Computed values

Crystal & Symmetry & Theory & Remark & Result \\
\hline
SrIr$_{2}$GeAs & P4/nmm & r2SCAN & - & volume of the conventional unit cell (Z = 2) 195.2 Å³; volume per atom 19.52 Å³ \\
SnGe$_{5}$C$_{2}$ & R3m & PBEsol & - & volume of the unit cell (hexagonal axes) 446.3 Å³; number of formula units Z 3 \\
ScIrSb & F$\bar{4}$3m & r2SCAN+rVV10 & - & unit cell volume (Z = 4) 248.8 Å³ \\
K$_{2}$AgF$_{4}$ (potassium tetrafluoroargentate(II)) & Cmmm & r2SCAN+D3(BJ) & doubtful: it relaxed to a cell whose proportions differ from the given one's by over 8% & volume of the unit cell (14 atoms) 250.5 Å³ \\
CaZn2WO6 & R3 & MACE-MPA-0+D3(BJ) (machine-learned potential) & - & volume of the unit cell (hexagonal axes) 365.8 Å³; number of formula units Z 3 \\
Sr3Bi2O6 & R-3 & r2SCAN & - & volume of the conventional unit cell (hexagonal axes) 603.6 Å³; number of atoms in the cell 33; volume per atom 18.29 Å³ \\
Sr$_{2}$RuPbO$_{6}$ & I4/m & MACE-MPA-0 (machine-learned potential) & - & unit cell volume (20 atoms) 289.9 Å³ \\
Ga$_{4}$P$_{3}$Bi & R3m & GFN1-xTB (tight binding) & - & unit cell volume (hexagonal axes, Z = 3) 619.1 Å³ \\
bcc elemental iron & Im$\bar{3}$m & PBEsol & - & volume of the unit cell 22.01 Å³; number of atoms in the cell 2 \\
In4Al2NAs5 & Pm & HSE06 & - & unit cell volume (12 atoms) 288.4 Å³ \\
Hg$_{5}$Zn$_{2}$Te$_{7}$ & R$\bar{3}$m & PET-OMat-S (machine-learned potential) & - & cell volume (hexagonal axes, 42 atoms) 1167 Å³ \\
SrB4O7 & Pmn21 & HSE06 & - & volume of the unit cell (Z = 2) 200.9 Å³ \\
ReNiOs$_{2}$ & Cmcm & r2SCAN & - & unit cell volume 212.6 Å³; number of atoms in the cell 16 \\
Bi2Cu2ThO4Te2 & I4/mmm & r2SCAN & - & unit cell volume (22 atoms) 401.1 Å³ \\
Ca$_{2}$ScNbO$_{6}$ & Fm$\bar{3}$m & PBEsol & - & volume of the unit cell (Z = 4) 507.9 Å³ \\
LuCo$_{3}$ & R$\bar{3}$m & PBE & - & cell volume (hexagonal axes) 507.6 Å³; number of atoms in the cell 36 \\
SrAg$_{2}$PbS$_{4}$ & I$\bar{4}$2m & r2SCAN & - & volume of the unit cell (16 atoms) 379.9 Å³ \\
SnAu$_{3}$ & I4/mmm & PBEsol & - & cell volume (Z = 2) 147.7 Å³; volume per atom 18.47 Å³ \\
InGa$_{4}$AlN$_{6}$ & Cm & MACE-MPA-0 (machine-learned potential) & - & conventional cell volume 291.3 Å³; number of formula units Z 2 \\
Sc$_{2}$TaRh$_{5}$B$_{2}$ & P4/mbm & r2SCAN & - & volume of the conventional unit cell 274.0 Å³; number of atoms in the cell 20 \\
Tl3(BH4)Br2 & C222 & r2SCAN+rVV10 & - & unit cell volume (20 atoms) 385.0 Å³ \\
SrAgAs & P63/mmc & PBE0 & - & volume of the unit cell (Z = 2) 149.7 Å³ \\
K$_{6}$HgO$_{2}$ & P$\bar{3}$1m & r2SCAN+rVV10 & - & unit-cell volume (Z = 1) 319.5 Å³ \\
InBPSb & R3m & PBE & - & cell volume (hexagonal axes) 268.2 Å³; number of formula units Z 3 \\
LiZrRhPb & F-43m & r2SCAN & - & conventional cell volume (Z = 4) 277.7 Å³ \\
Sr2CaPb3O9 & Cmmm & LDA & - & conventional cell volume (Z = 2) 440.4 Å³; volume per atom 14.68 Å³ \\
BaCaMg$_{4}$As$_{4}$ & Cmmm & BEEF-vdW & - & volume of the unit cell 504.2 Å³; number of formula units Z 2 \\
In$_{3}$PSb$_{2}$ & I$\bar{4}$m2 & PBE & - & conventional cell volume (Z = 2) 393.7 Å³ \\
Cs2IrCl4IBr & I4mm & PBEsol & - & cell volume 556.9 Å³; number of atoms in the cell 18 \\
LaFeCoB$_{2}$ & I$\bar{4}$m2 & SevenNet-l3i5 (machine-learned potential) & - & cell volume V (10 atoms) 136.8 Å³ \\
FePtF$_{6}$ & R$\bar{3}$ & r2SCAN+U & - & unit cell volume (hexagonal axes, Z = 3) 303.6 Å³ \\
HfNb$_{2}$B$_{4}$ & Immm & PET-OMAD-S (machine-learned potential) & - & conventional cell volume (Z = 2) 148.1 Å³ \\